Computed values

- LiRh6In5 (C2/m): r2SCAN density 10.40 g/cm^3, formation energy ΔE_cp relative to the most competing phases -4 meV/atom, energy of cohesion 4.35 eV per atom, electronic DOS g(E_F) 0.23 per eV per atom
- La2PmCuS5 (Cmc21, orthorhombic): r2SCAN formation energy from the elements -2.1 eV per atom
- Fe3CoS4 (I-42m, tetragonal): r2SCAN+D3(BJ) volume 16 Å3/atom
- ordered MgSe0.5S0.5 (R3m, rhombohedral): r2SCAN modulus of rigidity 19 GPa, elastic modulus (E) 52 GPa
- AgAlSe2(101)/CuInSe2(101): r2SCAN+rVV10 work per unit area to separate the interface into two free surfaces 1.13 J/m^2, shortest interatomic distance across the interface 2.40 Å, interface dipole potential step ΔV 0.101 eV
- AgInS2 (P3m1, trigonal): r2SCAN+rVV10 absorptance averaged over the solar spectrum in the opaque limit 79 %, luminous transmittance of a 10 nm thick film 77 %, spectral extent of optical hyperbolicity 0.00 eV, average interband ε₂ between 800 and 2500 nm 2.3
- Na2ScSbSe4 (P2/m): PBEsol (remark: doubtful) static dielectric constant ε_0 26
- K4PaPu3Te8 (R-3m, rhombohedral): r2SCAN+rVV10 5f orbital population per Pu atom (occupied states) 5.5, plutonium 5f band centre (filled states only, Fermi level at zero) -1.02 eV, 5s orbital population per Te atom (occupied states) 1.7, tellurium 5s band centre (filled states only, Fermi level at zero) -11.28 eV, 5p orbital population per Te atom (occupied states) 4.6, tellurium 5p band centre (filled states only, Fermi level at zero) -2.88 eV
- ordered Ca2AgIn0.5Ga0.5 (R-3m, rhombohedral), (11-20) slab, film thickness 7.8 Å: r2SCAN E_vac − E_F 3.3 eV
- Ba4B11O20F (Cmc21): r2SCAN (remark: has imaginary modes; without LO-TO splitting) highest optical phonon frequency at Γ 1453 1/cm
- CsAg2CeCl6 (R-3, rhombohedral): r2SCAN+U ΔE to next VB (same spin) 0.81 eV, energy offset to the valence-band maximum of the other spin channel 0.81 eV
- bixbyite In2O3, defect pair of a Si substitutional on In and a native O interstitial: HSE06 (remark: shallow levels aren't counted) upper limit of the stable charge-state range 3 e, minimum stable defect charge q -1 e
- Ba2RhAgN (P4/mmm, tetragonal), O substitutional on N, 1/6 substitution: MACE-MPA-0 (machine-learned potential) substitution energy E_sub -2.6 eV
- HfFe4B (P6/mmm, hexagonal): r2SCAN + spin-orbit coupling net spin magnetization 1.29 T
- CaBiO3 (R3, rhombohedral): r2SCAN shifted to the HSE06 gap n_∞ 2.34, electronic part of the relative permittivity (ε_el) 5.50, index of refraction at 589 nm 2.94, static electronic birefringence 0.013, birefringence at 589 nm 0.041, direct optical absorption onset E_onset at 1 μm⁻¹ 2.28 eV
- BaCaSi (Pnma), at 600 K: r2SCAN phonon frequency below which 50% of the heat is carried for a grain size of 100 nm 39 1/cm, phonon frequency below which 90% of the heat is carried for a grain size of 100 nm 155 1/cm
- Ag2CdSiSe4 (I-42m): r2SCAN+rVV10 electric field gradient V_zz at Se 24.0 ×10²¹ V/m², Se quadrupolar asymmetry parameter η_Q 0.51
- BaNi2Si (Pmmn, orthorhombic), dilute As impurity: r2SCAN (remark: it replaces Si) heat of solution ΔH_sol at the solubility limit 1.28 eV, solute misfit volume 1.8 Å³ per solute atom
- Ba2ScTiO6 (Fm-3m): LDA near-Fermi-level density of states (DOS, window half-width ≈ 0.2 eV) 0.691 states/eV per atom, Voigt–Reuss–Hill shear modulus 89.22 GPa, E_VRH 226.8 GPa, elastic constant C11 303.2 GPa, elastic constant C12 95.99 GPa, elastic constant C44 80.75 GPa
- Ag(100)/KF(100) interface: r2SCAN+rVV10 with HSE06 band edges (remark: this method failed a lab check: a barrier's change between two metals on one substrate) Schottky barrier Φ_n 3.53 eV, Schottky barrier Φ_p 4.87 eV
- Pt4Cu3Ga2 (C2/m, monoclinic): r2SCAN C46 -18.5 GPa
- BaNb2O6 (Pbam, orthorhombic), O vacancy defect, 4g (0.09, 0.35, 0): r2SCAN with HSE06 band edges (remark: further charges may be stable) N_unpaired (q = +2) 0.00, N_unpaired (q = +1) 1
- CaZnGaSi5As2 (P-3m1, trigonal): r2SCAN modulus of rigidity 56 GPa, elastic modulus (E) 135 GPa
- Y2Ni4PdGa3 (P-4m2, tetragonal): r2SCAN imaginary part of the dielectric constant due to interband transitions at 0.5 eV 99, imaginary part of the dielectric constant due to interband transitions at 0.75 eV 61, imaginary part of the dielectric constant due to interband transitions at 1 eV 35, imaginary part of the dielectric constant due to interband transitions at 1.25 eV 26, imaginary part of the dielectric constant due to interband transitions at 1.5 eV 21, imaginary part of the dielectric constant due to interband transitions at 2 eV 17
- SrPd2Au (R-3m): PET-OMAD-S (machine-learned potential) lowest optical phonon frequency at Γ (imaginary shown as negative) 45.54 1/cm
- Y4O4Se3 (Amm2, orthorhombic): r2SCAN bulk elastic modulus 96 GPa
- Fr2KYI6 (Fm-3m, cubic): r2SCAN+rVV10 electric field gradient V_zz at Fr 0.00 ×10²¹ V/m², electric field gradient V_zz at K 0.00 ×10²¹ V/m², electric field gradient V_zz at Y 0.00 ×10²¹ V/m², electric field gradient V_zz at I 11.1 ×10²¹ V/m², I quadrupolar asymmetry parameter η_Q 0.00, I quadrupolar coupling constant C_Q (absolute value) 184 MHz
- monoclinic LaTaO4 (P21/c, monoclinic), Ta vacancy defect, growth conditions giving the lowest defect formation energy: r2SCAN with HSE06 band edges (remark: further charges may be stable) formation energy (charge +2, Fermi level at VBM) 3.35 eV, formation energy (charge +1, Fermi level at VBM) 5.17 eV, formation energy (charge 0, Fermi level at VBM) 6.20 eV, formation energy (charge -1, Fermi level at VBM) 7.93 eV, formation energy (charge -2, Fermi level at VBM) 10.15 eV, formation energy (charge -3, Fermi level at VBM) 12.16 eV
- Cs3NbCl8 (P63mc, hexagonal): r2SCAN+rVV10 calculated bandgap 1.2 eV
- CsHg2AlSe4 (P3121, trigonal), (01-12) slab: r2SCAN surface energy σ 0.2 J/m^2
- CaZn7O8 (P3m1): r2SCAN 1D u_rms(Ca) at 0 K 0.052 Å, 1D u_rms(Zn) at 0 K 0.043 Å, 1D u_rms(O) at 0 K 0.056 Å
- Ta4GaSi (P4/mcc, tetragonal), (101) slab: r2SCAN surface energy σ 2.7 J/m^2